When the strontium indium arsenide Sr$_3$InAs$_3$ in Cmce, #64 is calculated with r²SCAN+rVV10, the band center ε_4p − E$_{VBM}$ of occupied As states is -1.43 eV.
We ran r2SCAN on intermetallic MoNi$_2$Rh in Pmm2, #25 and found that its DOS at E$_F$ is 0.69 per eV per atom.
When a samarium dopant on a germanium site in β-GeS$_2$ (4e site (0.17, 0.69, 0.78)) is calculated with r²SCAN+rVV10 with HSE06 band edges, the zero-phonon line for electron capture in charge state 0 is 2.25 eV, the relaxation energy E$_{rel}$ (electron capture, initial charge 0) is 0.58 eV, the average phonon energy for electron capture in charge state 0 is 36 meV, the lower bound on the Huang–Rhys factor S for electron capture in charge state 0 is 16.4, the classical barrier for electron capture by multiphonon emission at a center of charge 0 is 1.19 eV and the PL peak position for radiative electron capture by the 0 charge state is 1.67 eV.
When intermetallic Y$_2$Cu$_3$Ga$_5$ in P-4m2, #115 is calculated with r2SCAN, the shortest Cu–Ga bond length is 2.40 Å, the nearest-neighbour spacing d(Ga–Ga) is 2.44 Å and the shortest Y–Ga bond length is 3.14 Å.
We ran r²SCAN+rVV10 on C$_3$H$_5$ClN$_2$O in P2$_1$/c, #14 and found that its shear modulus G is 6.6 GPa, its elastic modulus (E) is 17.5 GPa, its Poisson ratio is 0.34, its mass density is 1.65 g/cm^3, its K is 17.1 GPa and its A^U is 3.2.
When intermetallic Ba$_2$Au$_5$Ga(100) surface in I4mm, #107 (9.8 Å slab) is calculated with HSE12, the theoretical band-gap energy is 0.00 eV.
When BiScO$_2$I$_2$ in P4mm, #99 is calculated with r²SCAN+rVV10, the volume per atom is 22.8 Å³/atom.
We ran r²SCAN+rVV10 on ZrP$_2$Se$_6$ in P4$_2$/m, #84 and found that its ΔE$_f$ is -0.58 eV per atom.